Computed values

According to r²SCAN, orthorhombic AcMgSb₂ (Pbcm) has a root-mean-square Fermi velocity of 8.01 10⁵ m/s, a plasma frequency along a of 0.80 eV, a plasma frequency along b of 1.10 eV, a plasma frequency along c of 4.92 eV and a ratio of the highest to the middle plasma frequency in r2SCAN of 4.5.
At the DD-RSH-CAM level, N_O in orthorhombic SrAgAsO₄ (Cmcm) (site 8f at 0 0.25 0.56) shows a transition level above valence band (+1/0) of 1.67 eV, a transition level below conduction band (+1/0) of 3.40 eV, a transition level above valence band (0/-1) of 3.05 eV and a transition level below conduction band (0/-1) of 2.02 eV.